PET-OMAD-S (machine-learned potential) run on Ca3CuAl3Sn2 (P-62m) finished: conventional cell volume (Z = 1) = 198.2 Å³, volume per atom = 22.03 Å³
r²SCAN run on Ag16Mg8Ge7O28(CO4) (I-4) finished: cell volume = 1715 Å³, number of formula units Z = 2
PBE+D4 run on rock-salt BaTe (Fm-3m) finished: volume of the conventional unit cell (8 atoms) = 340.3 Å³, volume per atom = 42.53 Å³
PET-OMat-S+D3(BJ) (machine-learned potential) run on In2GaSe3 (Cm) finished: cell volume = 667.8 Å³, number of formula units Z = 4
HSE run on AlB2-type YSi2 finished: volume of the conventional unit cell = 56.97 Å³, number of formula units Z = 1
MS-B86bl run on Ag10SiGe (Imm2) finished: unit cell volume = 405.0 Å³, number of atoms in the cell = 24, volume per atom = 16.87 Å³
r2SCAN+rVV10 run on NiSnBr6 (P-31c) finished: unit-cell volume = 452.0 Å³, number of formula units Z = 2
r2SCAN+rVV10 run on C4H4O2 (P21) finished: unit cell volume (20 atoms) = 186.9 Å³
r²SCAN run on SrMg2O3 (Cmcm) finished: volume of the unit cell = 303.6 Å³, number of atoms in the cell = 24, volume per atom = 12.65 Å³
GGA-PBEsol run on Ac4Se3SBr4 (I-42m) finished: volume of the unit cell (24 atoms) = 777.4 Å³
GGA-PBE run on HfZr2N3 (C2/m) finished: cell volume V = 143.5 Å³, number of atoms in the cell = 12
r²SCAN run on Mn2RhPd (Fm-3m) finished: unit cell volume (16 atoms) = 232.0 Å³